Computed values

LaTa2Ge2 (I4/mmm) was studied in r2SCAN, where its equilibrium crystal shape (ECS) elongation equals 1, its Wulff shape flatness equals 1.27, its weighted surface energy of the Wulff shape equals 1.69 J m-2, its 5 nm particle formation energy equals -0.316 eV per atom and its Wulff crystal sphericity equals 0.94. Within r2SCAN+rVV10, Ca3SiO (Pnma) is found to have an equilibrium crystal shape (ECS) elongation of 1.02, a Wulff shape flatness of 1, a surface area fraction of the dominant form on the equilibrium crystal shape of 63 %, a weighted surface energy of the Wulff shape of 0.98 J m-2, a 5 nm particle formation energy of -1.508 eV per atom and a Wulff crystal sphericity of 0.907.